Simulation summary

formula	method	band gap by r2SCANh [eV]	excess of the least direct gap over the band gap by r2SCANh [eV]
monoclinic sodium nickelate	r2SCANh	1.58	0.31